DFT results

La₄Te₃S₄ (space group #12), valence-band holes
functional: r2SCAN+SOC
Seebeck coefficient at 300 K (doping 1e+18 per cm³): 650 μV/K
Seebeck coefficient at 300 K (doping 1e+19 per cm³): 452 μV/K
Seebeck coefficient at 300 K (doping 1e+20 per cm³): 258 μV/K
Seebeck coefficient at 300 K (doping 1e+21 per cm³): 77 μV/K

Bi₆GeTe₁₀ (space group #166), n-type carriers
functional: r2SCAN+SOC
remark: The undoped crystal's own electrons and holes change the coefficient by 10 μV/K or more up to 10¹⁹ per cm³ at 300 K, up to 10¹⁹ at 600 K and up to 10²⁰ at 900 K, and the second set's often at heavier doping and lower temperature too. Those values hang on the gap, and on giving electrons and holes the same relaxation time. r2SCAN usually makes a gap too narrow. HSE06 gives these bands a gap of 0.02 eV
Seebeck coefficient at 300 K (doping 1e+18 per cm³): -57 μV/K
Seebeck coefficient at 300 K (doping 1e+19 per cm³): -149 μV/K
Seebeck coefficient at 300 K (doping 1e+20 per cm³): -59 μV/K

SrP3 (space group C2/m), electrons
functional: r2SCAN+SOC
remark: The undoped crystal's own electrons and holes change the coefficient by 10 μV/K or more up to 10¹⁸ per cm³ at 600 K and up to 10¹⁹ at 900 K, and the second set's often at heavier doping and lower temperature too. Those values hang on the gap, and on giving electrons and holes the same relaxation time. r2SCAN usually makes a gap too narrow. HSE06 gives these bands a gap of 0.96 eV
Seebeck coefficient at 300 K (doping 1e+18 per cm³): -432 μV/K
Seebeck coefficient at 300 K (doping 1e+19 per cm³): -243 μV/K
Seebeck coefficient at 300 K (doping 1e+20 per cm³): -107 μV/K
Seebeck coefficient at 300 K (doping 1e+21 per cm³): -25 μV/K

ZnCu₂Sr₂O₂S₂ (space group #139), n-type carriers
functional: r2SCAN+SOC
Seebeck coefficient at 300 K (doping 1e+18 per cm³): -307 μV/K
Seebeck coefficient at 300 K (doping 1e+19 per cm³): -131 μV/K
Seebeck coefficient at 300 K (doping 1e+20 per cm³): -35 μV/K

matlockite-type BaClF (space group P4/nmm), holes
functional: r2SCAN+SOC
Seebeck coefficient at 300 K (doping 1e+18 per cm³): 640 μV/K
Seebeck coefficient at 300 K (doping 1e+19 per cm³): 443 μV/K
Seebeck coefficient at 300 K (doping 1e+20 per cm³): 257 μV/K
Seebeck coefficient at 300 K (doping 1e+21 per cm³): 113 μV/K

TiLa₃As₅ (space group #193), n-type carriers
functional: HSE06+SOC
Seebeck coefficient at 300 K (doping 1e+18 per cm³): 9 μV/K
Seebeck coefficient at 300 K (doping 1e+19 per cm³): 9 μV/K
Seebeck coefficient at 300 K (doping 1e+20 per cm³): 9 μV/K
Seebeck coefficient at 300 K (doping 1e+21 per cm³): 11 μV/K

Cs₃BP₂ (space group #15), n-type carriers
functional: r2SCAN+SOC
Seebeck coefficient at 300 K (doping 1e+18 per cm³): -523 μV/K
Seebeck coefficient at 300 K (doping 1e+19 per cm³): -327 μV/K
Seebeck coefficient at 300 K (doping 1e+20 per cm³): -152 μV/K
Seebeck coefficient at 300 K (doping 1e+21 per cm³): -47 μV/K

Sr₆SeS₅ (space group #12), valence-band holes
functional: r2SCAN+SOC
Seebeck coefficient at 300 K (doping 1e+18 per cm³): 534 μV/K
Seebeck coefficient at 300 K (doping 1e+19 per cm³): 338 μV/K
Seebeck coefficient at 300 K (doping 1e+20 per cm³): 160 μV/K
Seebeck coefficient at 300 K (doping 1e+21 per cm³): 63 μV/K

indium oxide bromide (InOBr) (space group #59), n-type carriers
functional: HSE06+SOC
Seebeck coefficient at 300 K (doping 1e+18 per cm³): -332 μV/K
Seebeck coefficient at 300 K (doping 1e+19 per cm³): -150 μV/K
Seebeck coefficient at 300 K (doping 1e+20 per cm³): -41 μV/K

AgAsO3 (space group C2/m), holes
functional: r2SCAN+SOC
remark: The undoped crystal's own electrons and holes change the coefficient by 10 μV/K or more up to 10¹⁹ per cm³ at 900 K, and the second set's often at heavier doping and lower temperature too. Those values, of which some even have their sign reversed, hang on the gap, and on giving electrons and holes the same relaxation time. r2SCAN usually makes a gap too narrow. HSE06 gives these bands a gap of 1.97 eV
Seebeck coefficient at 300 K (doping 1e+18 per cm³): 630 μV/K
Seebeck coefficient at 300 K (doping 1e+19 per cm³): 432 μV/K
Seebeck coefficient at 300 K (doping 1e+20 per cm³): 237 μV/K
Seebeck coefficient at 300 K (doping 1e+21 per cm³): 71 μV/K

Ba₃GeO₅ (space group #215), valence-band holes
functional: r2SCAN+SOC
Seebeck coefficient at 300 K (doping 1e+18 per cm³): 771 μV/K
Seebeck coefficient at 300 K (doping 1e+19 per cm³): 572 μV/K
Seebeck coefficient at 300 K (doping 1e+20 per cm³): 375 μV/K
Seebeck coefficient at 300 K (doping 1e+21 per cm³): 181 μV/K

IrSc₃C₄ (space group #71), valence-band holes
functional: r2SCAN+SOC
remark: The undoped crystal's own electrons and holes change the coefficient by 10 μV/K or more up to 10²¹ per cm³ at 300 K, up to 10²¹ at 600 K and up to 10²¹ at 900 K, and the second set's often at heavier doping and lower temperature too. Those values hang on the overlap, and on giving electrons and holes the same relaxation time. r2SCAN can close a real gap
Seebeck coefficient at 300 K (doping 1e+18 per cm³): 8 μV/K
Seebeck coefficient at 300 K (doping 1e+19 per cm³): 8 μV/K
Seebeck coefficient at 300 K (doping 1e+20 per cm³): 8 μV/K
Seebeck coefficient at 300 K (doping 1e+21 per cm³): 7 μV/K